crystal  symmetry  theory  remark  net magnetic moment [μB per formula unit]
VTe2  No. 186  LDA  another spin order may be lower  0.83